formula  symmetry  system  functional  result
yttrium bismuth oxide Y2BiO5  P2_1/c  (21-1) facet, top layer half a layer of Y, then 2 O (out of YO2), Bi (out of YBi), 2 O (out of YO2), O, Bi, Y (out of YO2), 2 O, Y (out of YBi), Y (out of YO2), 2 O, O, half a layer of Y and O  DFT (r2SCAN)  outer atoms move out from slab middle (Y) -0.22 Å
NiIr2F9  P321  (01-12) surface, ending in half a plane of NiF over F  DFT (r2SCAN)  outer atoms move out from slab middle (Ni) -1.49 Å; outer atoms move out from slab middle (F) -0.21 Å